First-principles data

crystal, space group, case, method, remark, result
In4Ir2Sc3, "P-6, #174", -, r2SCAN, -, nearest neighbours (Ir–In) 2.73 Å; nearest neighbours (Sc–Ir) 2.76 Å; nearest neighbours (In–In) 2.85 Å
GdInPt2Si, "P4/nmm, #129", -, r2SCAN, -, mean Bader basin volume (Gd) 17.3 Å³; mean Bader basin volume (Pt) 24.5 Å³; mean Bader basin volume (In) 19.2 Å³; mean Bader basin volume (Si) 10.9 Å³
Sc4BiSbN, Cmcm, -, r2SCAN, -, nearest neighbours (Sc–N) 2.18 Å; nearest neighbours (Sc–Sb) 3.00 Å; nearest neighbours (Sc–Bi) 3.01 Å
MgV5O12, P1, -, r2SCAN+U, -, field gradient Vzz (Mg) 1.05 ×10²¹ V/m²; field gradient's asymmetry (Mg) 0.94; quadrupole coupling size (Mg) 5.05 MHz; highest NQR line (Mg) 1.35 MHz
Ir2Na2PtS6, "C2/m, #12", -, r2SCAN, -, "electrons per atom (filled shells, Pt 5d) 8.3; band centre from the valence band top (filled shells, Pt 5d) -4.12 eV; electrons per atom (filled shells, Ir 5d) 7.6; band centre from the valence band top (filled shells, Ir 5d) -2.56 eV; electrons per atom (filled shells, S 3p) 4.6; band centre from the valence band top (filled shells, S 3p) -3.72 eV"
CuGd2NaS4, "Cmcm, #63", -, r2SCAN, -, field gradient Vzz (Na) 0.33 ×10²¹ V/m²; field gradient's asymmetry (Na) 0.56; quadrupole coupling size (Na) 0.834 MHz; highest NQR line (Na) 0.438 MHz; field gradient Vzz (Gd) -1.82 ×10²¹ V/m²; field gradient's asymmetry (Gd) 0.27
Ag4AuPd5, "P4/mmm, #123", -, r2SCAN, -, "electrons per atom (filled shells, Pd 4d) 9.5; band centre from the Fermi level (filled shells, Pd 4d) -1.99 eV; electrons per atom (filled shells, Ag 4d) 9.8; band centre from the Fermi level (filled shells, Ag 4d) -4.31 eV; electrons per atom (filled shells, Au 5d) 9.7; band centre from the Fermi level (filled shells, Au 5d) -4.07 eV"
BGaInP3, "Cm, #8", -, r2SCAN, -, lattice constant a 12.41 Å; lattice constant b 3.685 Å; lattice constant c 5.405 Å
"(110)-oriented WSi2 contact on (111)-oriented silicon, with antimony substituted for silicon at the interface", -, 1.95×10¹⁴ per cm², HSE06, a nearly equal site gives another shift; an idealized interface; the same calculation in r2SCAN failed its lab check, electron barrier 0.06 eV; hole barrier 1.10 eV
RbV5Te8, C2/m, -, r2SCAN+rVV10, -, states at Fermi level with spin-orbit coupling 0.40 per eV per atom
AlInO3, "P63/mmc, #194", "nitrogen substituting for oxygen (N_O), site 4f at 1/3 2/3 0.09, in the growth that favours it most", r2SCAN with HSE06 band edges, -, formation energy with Fermi level at valence band top (charge +2) 1.27 eV; formation energy with Fermi level at valence band top (charge 0) 3.28 eV; formation energy with Fermi level at valence band top (charge -1) 5.20 eV
C54 titanium disilicide, "Fddd, #70", diffusion of interstitial hydrogen, r2SCAN, -, migration barrier (along [1 1 0]) 0.39 eV; upper bound on the migration barrier (in all three dimensions) 0.47 eV
PScTi2, "Cmcm, #63", -, r2SCAN, -, wavelength (dip in reflectance) 470 nm; reflectance (dip in reflectance) 42 %
hafnium silicate, "I41/amd, #141", fluorine-hydrogen pair (F_O–H_i), HSE06, -, transition level above valence band (+2/0) 3.93 eV; transition level below conduction band (+2/0) 3.31 eV
Ga5HO8, "P63mc, #186", at 300 K, r2SCAN, -, cubic forces at classical thermal displacements percent of harmonic 15; four phonon percent of heat carrying phonons scattering 11; tunnelling percent of conductivity 9
CsPt2In3, P4/nmm, -, r2SCAN+rVV10, -, shear modulus 18 GPa; Young's modulus 46 GPa
IrO6SrTi, "P312, #149", at 600 K, r2SCAN, -, lattice thermal conductivity (a) 2.3 W/(m K); lattice thermal conductivity (b) 2.3 W/(m K); lattice thermal conductivity (c) 1.3 W/(m K)
double perovskite strontium aluminum niobate, -, "hydrogen interstitial defect (H_i), in the growth that favours it most", r2SCAN with HSE06 band edges, -, formation energy with Fermi level at valence band top (charge +1) -1.04 eV; formation energy with Fermi level at valence band top (charge 0) 2.66 eV; formation energy with Fermi level at valence band top (charge -1) 6.55 eV
LiZnTi4O8, F-43m, -, r2SCAN, -, shear modulus 60 GPa; Young's modulus 159 GPa
N18Ta35W, "P1, #1", (10-1)-oriented surface, r2SCAN, -, surface energy 2.77 J/m2
BMgO4Sc, "Pnma, #62", -, r2SCAN, -, gap slope with pressure 10.6 meV/GPa; theoretical gap slope with log volume -1.52 eV; theoretical least direct gap slope with log volume -1.61 eV; hydrostatic bulk modulus 144 GPa
VCu, Pm-3m, -, LDA, -, formation energy 0.30 eV/atom
InPd2Sr, "Pnma, #62", -, r2SCAN, -, density 7.51 g/cm³; energy above competing phases 40 meV/atom; cohesive energy 3.76 eV/atom; states at Fermi level 0.43 per eV per atom
PtSiZr, "Pnma, #62", (210)-oriented surface, PBEsol, -, work function 4.39 eV
C12H17IO3, "P21, #4", -, r2SCAN, -, r2SCAN gap without the coupling 3.71 eV
magnesium germanium nitride, "R3m, #160", -, PET-OMat-S (machine-learned potential), -, elastic constant C44 54.18 GPa; Poisson's ratio (Hill average) 0.268; longitudinal speed of sound in a polycrystal 7.184 km/s; transverse speed of sound in a polycrystal 4.046 km/s; elastic Debye temperature 580.1 K
GeLiMnNi, "F-43m, #216", -, r2SCAN, -, magnetic moment 1.00 μB/atom
InNiPdZn, "F-43m, #216", -, r2SCAN, -, formation energy -0.32 eV/atom
As3Ba3OTa, "Pnma, #62", at 300 K, r2SCAN+rVV10, -, lattice thermal conductivity (a) 2.5 W/(m K); lattice thermal conductivity (b) 2.2 W/(m K); lattice thermal conductivity (c) 1.3 W/(m K)
BaLaO5V2, "P4/mmm, #123", -, PBEsol, doubtful, volume 12.5 Å³/atom
BaLi2Se4Si, "I-42m, #121", -, r2SCAN+rVV10, -, electron density of states mass 0.40 m_e; effective density of conduction states at 300 K 6.4e+18 per cm³; distance to the next conduction band 1.67 eV; hole mass 0.79 m_e; hole density of states mass 0.76 m_e; effective density of valence states at 300 K 1.7e+19 per cm³
LaRbSe2, "R-3m, #166", "(11-20)-oriented surface, 17.6 Å film", HSE06, -, surface electron affinity 2.02 eV